Simulation summary

At the r²SCAN level, LiAg3TiSe3S in R3m shows a V/N of 24.9 Å^3/atom. According to r²SCAN+rVV10, Cs$_2$PuO$_5$ in No. 123 has a conduction-band density-of-states effective mass of 30 m_e, an effective density of states in the conduction band at 300 K of 4.1e+21 per cm³, a ΔE to next CB of 0.80 eV, a hole effective mass of 3.1 m_e, a hole DOS effective mass of 5.2 m_e and a 300 K effective density of valence-band states N$_V$ of 3e+20 per cm³. According to r²SCAN, the (01$\bar{1}$1) facet of apatite-type Ba$_{10}$(PO$_4$)$_6$S (O termination above Ba, O, O, PO, Ba, O, Ba, O, P and BaO$_3$) has an energy of occupied surface states above the valence band maximum of 0.22 eV, an onset of empty surface states below the bulk CB edge of 0.31 eV and an average surface stress (f$_{xx}$ + f$_{yy}$)/2 (positive in tension) of 0.0 N/m. According to r²SCAN, Ca6Mg3Al in P21/m has a zz component of the Al electric-field-gradient tensor in its principal axis system of -0.54 ×10²¹ V/m², an asymmetry parameter η of the Al EFG tensor of 0.68, a magnitude of e²qQ/h at the Al site of 1.92 MHz and a highest-frequency Al NQR line of 0.536 MHz. At the r²SCAN level, the (1 1 $\bar{2}$) facet of K$_4$(H$_6$TeO$_6$)(P$_4$O$_{12}$)·2H$_2$O in No. 15 (H (out of H$_2$O$_3$) termination above O (out of K$_2$HO$_2$), O, H, K$_2$HO (out of K$_2$HO$_2$), KO$_2$P, HO$_3$ (out of H$_2$O$_3$) and P) shows an energy of occupied surface states above the valence band maximum of 0.23 eV and an average surface stress (f$_{xx}$ + f$_{yy}$)/2 (positive in tension) of 0.3 N/m. According to r²SCAN, Na$_2$Sr$_2$Zn in No. 139 has a width of the hyperbolic frequency range of 0.00 eV and a ⟨ε$_2$^inter⟩ (800–2500 nm) of 33. According to r²SCAN with HSE06 band edges, interstitial O in α-Al$_2$O$_3$ (at the defect's most favorable μ limit) (remark: further charges may be stable) has a formation energy for E$_F$ in the middle of the band gap of 5.12 eV. According to r²SCAN, TaNb5C6 in C2/m has an average QTAIM atomic volume of Ta of 10.7 Å^3, an average QTAIM atomic volume of Nb of 10.8 Å^3 and an average QTAIM atomic volume of C of 11.7 Å^3. According to r²SCAN, Cs$_4$Zn$_4$As$_3$P in No. 44 has a V/N of 30.1 Å^3/atom. According to r²SCAN, the (0 1 0) facet of ZnBeP$_2$ON$_4$ in No. 36 has a surface energy per unit area of 1.84 J/m². According to r²SCAN, PrCo4B4 in P42/n has a magnitude of e²qQ/h at the B site of 1.15 MHz and a highest-frequency B NQR line of 0.601 MHz. At the HSE06 level, Ba$_2$ScMoO$_6$ in No. 136 shows a calculated band-gap energy of 1.05 eV. At the vdW-DF level, a Co dopant on a vanadium site in ZrVN$_2$ in No. 141 (1/8 substitution) (remark: not the ground state) shows a density of states N(E) averaged over approximately E$_F$ ± 0.4 eV of 0.591 states/eV per atom, a spin polarization near the Fermi level of 44.76 %, a net spin magnetic moment per cell of 14.32 Bohr magnetons and a maximum atom-resolved spin moment of 2.033 Bohr magnetons. At the r²SCAN+rVV10 level, Bi4Te5S in C2/m shows a shear modulus μ of 18 GPa and an E of 45 GPa. According to r²SCAN+rVV10, Rb2AgNbS4 in Fddd has an rms displacement of Nb along the a axis at 298 K of 0.096 Å, a r.m.s. amplitude of vibration of niobium parallel to the b axis at 298 K of 0.126 Å, a root-mean-square displacement of niobium along the c axis at 298 K of 0.130 Å, an rms displacement of S along the a axis at 298 K of 0.135 Å, a r.m.s. amplitude of vibration of sulfur parallel to the b axis at 298 K of 0.162 Å and a root-mean-square displacement of sulfur along the c axis at 298 K of 0.164 Å. At the r²SCAN level, Li$_2$Th(AsO$_4$)$_2$ in No. 14 shows a Pugh's ratio B/G of 1.98, a longitudinal acoustic velocity of 4.68 km s⁻¹, a transverse sound velocity of 2.57 km s⁻¹, a Debye sound velocity v$_D$ of 2.87 km s⁻¹, a Debye characteristic temperature of 363 K and a minimum lattice thermal conductivity κ$_{min}$ of 0.99 W/m-K. At the PBEsol level, In$_6$GaAs$_7$ in No. 146 shows a B$_0$ of 57 GPa. According to HSE06, Ti$_5$TaO$_{12}$ in No. 12 has a clamped-ion dielectric permittivity ε(∞) of 7.21, a refr. index of 2.69, a linear birefringence of 0.992, a reflectance in the transparent region below the gap of 0.209 and an electronic contribution to the polarizability of 31.1 Å³ per formula unit. According to r²SCAN, ScZrNiRu in Pmmm has a ratio of absorption cross-section to particle volume for a small sphere suspended in water at wavelengths of 400 to 700 nm of 13 μm²/μm³ and a ratio of absorption cross-section to particle volume for a small sphere suspended in water at wavelengths of 700 to 1350 nm of 7.2 μm²/μm³. According to r²SCAN, MgCr$_2$SnSe$_6$ in No. 146 has a net magnetic moment μ of 0.60 μB per atom. At the HSE06 with spin–orbit coupling level, holes in BaCaZnSb2 in Cmc21 shows a Seebeck coefficient at 900 K and a carrier concentration of 1e+18 cm⁻³ of -3 uV/K, a Seebeck coefficient at 900 K and a carrier concentration of 1e+19 cm⁻³ of 237 uV/K, a Seebeck coefficient at 900 K and a carrier concentration of 1e+20 cm⁻³ of 176 uV/K and a Seebeck coefficient at 900 K and a carrier concentration of 1e+21 cm⁻³ of 56 uV/K. According to r²SCAN with spin–orbit coupling, BiScS3 in R3c (remark: The undoped crystal's own electrons and holes change the coefficient by 10 μV/K or more up to 10¹⁸ per cm³ at 900 K, and the second set's often at heavier doping and lower temperature too. Those values hang on the gap, and on giving electrons and holes the same relaxation time. r2SCAN usually makes a gap too narrow. HSE06 gives these bands a gap of 1.61 eV) has an undoped thermopower S at 600 K with relaxation time inversely proportional to the DOS of -299 uV/K and an undoped thermopower S at 900 K with relaxation time inversely proportional to the DOS of -117 uV/K. According to HSE06 with spin–orbit coupling, electrons in SrZnSi in P63/mmc has a Seebeck coefficient at 300 K and a carrier concentration of 1e+18 cm⁻³ of -10 uV/K, a Seebeck coefficient at 300 K and a carrier concentration of 1e+19 cm⁻³ of -11 uV/K, a Seebeck coefficient at 300 K and a carrier concentration of 1e+20 cm⁻³ of -17 uV/K and a Seebeck coefficient at 300 K and a carrier concentration of 1e+21 cm⁻³ of -28 uV/K. According to r²SCAN, Ca(BF4)2 in C2/m has an electron band mass of 0.78 m_e.